DFT results

compound	space group	method	result
Y3MoN5	P-1	r²SCAN	unit cell volume 1071 Å³; number of formula units Z 8
Y2Au2Al	No. 127	r²SCAN	volume of the unit cell 225.6 Å³; number of formula units Z 2; volume per atom 22.56 Å³
HfSc3Ru6Ni2	R3m	PET-OMat-S (machine-learned potential)	cell volume V (hexagonal axes) 564.8 Å³; number of atoms in the cell 36; volume per atom 15.69 Å³
FeCoNb2O8	No. 8	PBE+U	cell volume 275.8 Å³; number of formula units Z 2
CdHgTe2	P4/mmm	PET-OMat-S (machine-learned potential)	cell volume 115.7 Å³; number of formula units Z 1
BaCdF4	R-3m	r²SCAN	unit cell volume (hexagonal axes, 18 atoms) 296.4 Å³; volume per atom 16.47 Å³
SnSi2O6	No. 5	rigid-ion Morse (force field)	cell volume V 266.8 Å³; number of atoms in the cell 18
monoclinic K3YF6	-	vdW-DF3-opt2	conventional cell volume 367.8 Å³; number of atoms in the cell 20